Simulation summary

formula  space group  functional  result
SrSnO3  P4/mbm, #127  MACE-MPA-0 (machine-learned potential)  conventional cell volume (10 atoms) 137.2 Å³; volume per atom 13.72 Å³
BaMg6Zn2  P4/mmm, #123  r2SCAN  conventional cell volume (Z = 1) 220.1 Å³; volume per atom 24.46 Å³
BaCdI4  I41/amd  r2SCAN+rVV10  conventional cell volume 1176 Å³; number of atoms in the cell 24
skutterudite Rh2Ge3S3  -  r2SCAN  conventional cell volume (hexagonal axes) 1725 Å³; number of formula units Z 12
LaHfNi2  Amm2, #38  MACE-MPA-0 (machine-learned potential)  conventional cell volume (8 atoms) 156.1 Å³
Al(AsF6)F2  C2/m, #12  r2SCAN  conventional cell volume (Z = 6) 729.6 Å³
Ge2Sb2Te5  Cm, #8  PBEsol  conventional cell volume 537.4 Å³; number of atoms in the cell 18; volume per atom 29.85 Å³
BeAg2SnO4  I-4  PBEsol  conventional cell volume 204.4 Å³; number of formula units Z 2
Zr2Se3S  Cm, #8  PET-OMAD-S+D3(BJ) (machine-learned potential)  conventional cell volume 265.4 Å³; number of atoms in the cell 12
ReBr2Cl2  P2/m, #10  HSE06+D3  conventional cell volume (10 atoms) 241.8 Å³; volume per atom 24.18 Å³
wurtzite CdS  -  Stillinger-Weber (force field)  conventional cell volume (Z = 2) 99.33 Å³
TiPdPtIn  F-43m, #216  AM05  conventional cell volume (Z = 4) 258.4 Å³
Sr4Mo3O10  Immm, #71  r2SCAN+U  conventional cell volume (34 atoms) 458.3 Å³
ScZr5Be2B10  Amm2  r2SCAN  conventional cell volume 385.2 Å³; number of formula units Z 2
CaZn2P2  P-3m1, #164  HSE06  conventional cell volume 96.50 Å³; number of atoms in the cell 5
Sc2Co2Zn  Immm, #71  PBEsol  conventional cell volume 150.9 Å³; number of formula units Z 2